Yb3AuIn3Ge2 (space group P-62m, no. 189), (11-20) facet, half a layer of In termination above AuGe2 / r²SCAN / workfunction 4.33 eV
Cd7Cr22S40 (space group C2, no. 5), (10-1) facet / r²SCAN / workfunction 5.40 eV